Computed values

crystal, space group, theory, average In-site bond length (4 nearest neighbors) [Å]
ordered AgInTe0.5Se1.5, C2, HSE06, 2.657